Crystal & Symmetry & Case & Theory & Result \\
\hline
Al2O3(100) [C2/m]/SrTiO3(100) [Pm-3m] stack & - & - & r²SCAN+rVV10 with HSE06 band edges & hole barrier from Al2O3 into SrTiO3 -0.263 eV; electron barrier from SrTiO3 into Al2O3 3.04 eV \\
KGdGeSe4 & P21 & - & r²SCAN+rVV10 shifted to the HSE06 gap & refractive index extrapolated to infinite wavelength 2.41; high-frequency dielectric constant ε∞ 5.81; refractive index n (λ = 589 nm) 2.59; optical birefringence (λ → ∞) 0.143; Δn at 589 nm 0.202; lowest photon energy with direct absorption coefficient α_dir ≥ 1 μm⁻¹ 2.75 eV \\
SrAu2In & R-3m & - & r2SCAN meta-GGA & unscreened free-carrier plasma energy ħω_p 6.44 eV; smallest principal Drude plasma energy ħω_p 4.19 eV; lowest volume plasmon energy Ep 8.47 eV; plasmonic quality factor −ε1/ε2 at 633 nm 1.3; absorptance averaged over the solar spectrum in the opaque limit 32 %; fraction of daylight transmitted by a 10-nm-thick film 53 % \\
Na5PS & P4/mmm & - & HSE06 hybrid DFT & ΔHf -0.67 eV atom⁻¹ \\
SrAg3In intermetallic & Cm, #8 & - & r2SCAN meta-GGA & elastic modulus c11 46.3 GPa; elastic modulus c12 46.2 GPa; elastic modulus c13 54.7 GPa; elastic modulus c22 79.6 GPa; elastic modulus c23 35.3 GPa; elastic modulus c33 101 GPa \\
Ba8Zr3Sb4O24 & I4/mmm & at 600 K & r2SCAN meta-GGA & wavenumber below which modes carry 50% of the heat in a polycrystal with 100 nm grains 61 1/cm; wavenumber below which modes carry 90% of the heat in a polycrystal with 100 nm grains 245 1/cm \\
CuFe2Ti3(PO4)6 & P1, #1 & - & r²SCAN+U & electric field gradient Vzz at Cu 26.4 ×10²¹ V/m²; EFG asymmetry (Cu) 0.36; magnitude of the Cu quadrupole coupling constant 140 MHz; highest Cu NQR frequency 71.7 MHz \\
KAg2SbCl6 & R-3, #148 & - & r2SCAN meta-GGA & theoretical density 3.223 g cm⁻³; ⟨dNN⟩ 2.730 Å; a-axis lattice constant 6.887 Å; c 22.18 Å; average distance from the Sb site to its 6 nearest neighbors 2.673 Å \\